{"formula": "Pt2In3Ga", "sg": "P-4m2", "xc": "PET-OMAD-S (machine-learned potential)", "conventional cell volume [Å³]": 123.6, "number of atoms in the cell": 6}
{"formula": "trigonal Zn₂STe", "sg": "P3m1, No. 156", "xc": "PET-OMAD-S (machine-learned potential)", "conventional cell volume [Å³]": 93.99, "number of formula units Z": 1}
{"formula": "IrSi", "sg": "P21/c", "xc": "DFT (PBEsol)", "conventional cell volume (Z = 4) [Å³]": 108.8}
{"formula": "Na2CuBi", "sg": "Cmcm", "xc": "r2SCAN meta-GGA", "conventional cell volume (16 atoms) [Å³]": 410.7}
{"formula": "rhombohedral Al₆O", "sg": "R3̄m, No. 166", "xc": "MACE-MPA-0 (machine-learned potential)", "conventional cell volume (hexagonal axes) [Å³]": 909.6, "number of formula units Z": 6}
{"formula": "rhombohedral Co₄GeSi₃", "sg": "R3, No. 146", "xc": "r2SCAN meta-GGA", "conventional cell volume (hexagonal axes, 24 atoms) [Å³]": 261.3}
{"formula": "monoclinic barium gadolinium fluoride", "sg": "C2/c, No. 15", "xc": "DFT (PBE)", "conventional cell volume [Å³]": 445.5, "number of atoms in the cell": 28, "volume per atom [Å³]": 15.91}
{"formula": "tetragonal cobalt disilicide", "sg": "I4/mcm, No. 140", "xc": "DFT (PBEsol)", "conventional cell volume (Z = 4) [Å³]": 141.8, "volume per atom [Å³]": 11.82}
{"formula": "IrCu6Al", "sg": "R-3m", "xc": "MACE-MPA-0 (machine-learned potential)", "conventional cell volume (hexagonal axes) [Å³]": 303.5, "number of formula units Z": 3}
{"formula": "tetragonal InAl₂N₃", "sg": "I4̄m2, No. 119", "xc": "PET-OMat-S (machine-learned potential)", "conventional cell volume (Z = 2) [Å³]": 147.1}
{"formula": "rock-salt CoO", "sg": "Fm-3m", "xc": "vdW-DF3-opt2", "conventional cell volume [Å³]": 71.76, "number of formula units Z": 4}
{"formula": "orthorhombic ZrAuAl", "sg": "Amm2, No. 38", "xc": "r2SCAN meta-GGA", "conventional cell volume [Å³]": 110.8, "number of atoms in the cell": 6}
{"formula": "monoclinic Sr₂Ge₂Se₅", "sg": "P2₁/c, No. 14", "xc": "r2SCAN meta-GGA", "conventional cell volume (Z = 4) [Å³]": 978.1}
{"formula": "orthorhombic TaW₂", "sg": "Fmmm, No. 69", "xc": "DFT (PBEsol)", "conventional cell volume (12 atoms) [Å³]": 194.9}
{"formula": "trigonal Cs₃ClBr₂", "sg": "P3̄m1, No. 164", "xc": "DFT-LDA", "conventional cell volume [Å³]": 250.2, "number of atoms in the cell": 6, "volume per atom [Å³]": 41.70}
{"formula": "cubic trizinc dinitride", "sg": "Ia3̄, No. 206", "xc": "r2SCAN meta-GGA", "conventional cell volume [Å³]": 917.6, "number of formula units Z": 16, "volume per atom [Å³]": 11.47}
{"formula": "tetragonal BaSnTi₂O₆", "sg": "P4/mmm, No. 123", "xc": "SevenNet-0 (machine-learned potential)", "conventional cell volume [Å³]": 127.4, "number of atoms in the cell": 10}
{"formula": "cubic lanthanum orthochromite", "sg": "Im3̄, No. 204", "xc": "r2SCAN+U", "conventional cell volume (40 atoms) [Å³]": 469.2}
{"formula": "InGa4P5", "sg": "R3m", "xc": "DFT (PBEsol)", "conventional cell volume (hexagonal axes) [Å³]": 633.0, "number of atoms in the cell": 30, "volume per atom [Å³]": 21.10}
{"formula": "trigonal BaSr₂Al₂SnO₉", "sg": "P3̄m1, No. 164", "xc": "r2SCAN meta-GGA", "conventional cell volume [Å³]": 181.4, "number of formula units Z": 1, "volume per atom [Å³]": 12.09}
{"formula": "triclinic Ba₂PbCaSe₃S", "sg": "P1, No. 1", "xc": "r2SCAN meta-GGA", "conventional cell volume [Å³]": 501.1, "number of atoms in the cell": 16, "volume per atom [Å³]": 31.32}
{"formula": "Cs4RbAuO2Se", "sg": "P4/mmm", "xc": "r2SCAN meta-GGA", "conventional cell volume (Z = 1) [Å³]": 330.2}
{"formula": "monoclinic C₇H₈Se", "sg": "P2₁, No. 4", "xc": "HSE06+D3", "conventional cell volume [Å³]": 350.3, "number of atoms in the cell": 32}
{"formula": "monoclinic MgHfMn₂", "sg": "Cm, No. 8", "xc": "r2SCAN meta-GGA", "conventional cell volume [Å³]": 713.2, "number of formula units Z": 10, "volume per atom [Å³]": 17.83}